V3NiP4 [#6] by DFT-r2SCAN => unit cell volume 105.9 Å³, number of atoms in the cell 8, volume per atom 13.24 Å³
B1 CdS by DFT-PBE => unit cell volume (8 atoms) 165.2 Å³
Li17MnTiTa17O36 [#8] by DFT-r2SCAN => unit cell volume (144 atoms) 1371 Å³
CaSn4Te5 [#166] by r2SCAN+rVV10 => unit-cell volume (hexagonal axes) 960.3 Å³, number of formula units Z 3, volume per atom 32.01 Å³
In2AlAs2Sb [#8] by DFT-HSE06 => cell volume V 341.5 Å³, number of atoms in the cell 12
ZrNb3Os [#160] by PET-OMat-S (machine-learned potential) => cell volume (hexagonal axes, 15 atoms) 268.9 Å³
SnSi3CGe3 [Amm2] by MACE-MPA-0 (machine-learned potential) => cell volume 321.8 Å³, number of atoms in the cell 16
3R-NbS2 by r2SCAN+D3(BJ)-ATM => unit cell volume (hexagonal axes, Z = 3) 177.3 Å³
Zr4Al2S [I-42d] by DFT-r2SCAN => conventional cell volume (28 atoms) 551.6 Å³, volume per atom 19.70 Å³
C20H31N8O11V3Zn2 [#1] by r2SCAN+rVV10 => unit cell volume (Z = 1) 706.5 Å³, volume per atom 9.420 Å³
Na5GaO4 [P42mc] by DFT-r2SCAN => unit cell volume (20 atoms) 282.4 Å³
K3BeF5 [#215] by DFT-HSE06 => volume of the conventional unit cell (Z = 1) 155.4 Å³, volume per atom 17.27 Å³
C5FeO5 [C2/c] by HSE06+D3 => unit-cell volume 699.5 Å³, number of formula units Z 4
Cs3Sb [Pm-3m] by DFT-PBE => unit-cell volume (4 atoms) 441.1 Å³, volume per atom 110.3 Å³
Ce4Cu4O4Te3S [#107] by DFT-PBEsol => cell volume 573.1 Å³, number of atoms in the cell 32, volume per atom 17.91 Å³
3C-SiC by DFT-PBE => cell volume V 83.98 Å³, number of formula units Z 4
MgZn3S2Te2 [#5] by DFT-PBEsol => unit cell volume 386.8 Å³, number of formula units Z 2
GdScWO6 [Pna21] by DFT-HSE06 => conventional cell volume 443.9 Å³, number of atoms in the cell 36, volume per atom 12.33 Å³
PrCuS2 [P21/c] by DFT-r2SCAN => unit cell volume (16 atoms) 325.0 Å³
Li2In4AlAs3Se4 [#36] by r2SCAN+rVV10 => volume of the conventional unit cell 1462 Å³, number of atoms in the cell 56
Mn2Ni4InSb [#166] by PET-OMat-S (machine-learned potential) => cell volume V (hexagonal axes, Z = 3) 331.3 Å³, volume per atom 13.80 Å³
β-NiZn [#221] by PBE+rVV10L => unit cell volume 23.91 Å³, number of formula units Z 1
Ni3RuPt [#2] by DFT-r2SCAN => unit cell volume 123.0 Å³, number of formula units Z 2
TlPbI2Br [#123] by DFT-PBEsol => unit-cell volume (5 atoms) 223.8 Å³, volume per atom 44.77 Å³
RbIrS2 [R-3m] by DFT (LDA) => volume of the conventional unit cell (hexagonal axes, 12 atoms) 240.2 Å³
Ag3Bi3MnSe8 [R-3m] by r2SCAN+rVV10 => unit cell volume (hexagonal axes, Z = 3) 1118 Å³, volume per atom 24.85 Å³
perovskite MgGeO3 [#62] by SCAN+rVV10 => cell volume (Z = 4) 182.1 Å³
C15 Laves phase BaPd2 [#227] by DFT-PBEsol => volume of the unit cell 493.3 Å³, number of atoms in the cell 24, volume per atom 20.55 Å³
MgZnPb [#194] by DFT-HSE06 => volume of the unit cell (Z = 2) 135.7 Å³, volume per atom 22.62 Å³
MoPt5 [P-62m] by r2SCAN-L => unit cell volume 93.66 Å³, number of formula units Z 1
Sc2GeO2 [#139] by DFT-r2SCAN => volume of the unit cell 158.3 Å³, number of formula units Z 2
NaCuTiF7 [#74] by DFT-r2SCAN => conventional cell volume (40 atoms) 575.6 Å³